DFT (r2SCAN) gives monoclinic Sr$_2$(CN$_2$)Br$_2$ [No. 12] a formation energy of -1.63 eV/atom.
HSE06+D3(BJ) predicts that 1T-hafnium disulfide [No. 164] (+0.5% biaxial strain parallel to (0001)) has a theoretical band gap of 1.58 eV. Experimentally, unstrained HfS2 (P-3m1) has a band gap of 1.96 eV (indirect).